Calculated properties

WC-type TeZr; r2SCAN+rVV10; Wad on sapphire(0001) (r²SCAN+rVV10): 2.13 J/m²; wetting ratio Wa/Wc on α-Al₂O₃(0001) from r2SCAN with rVV10 dispersion: 0.71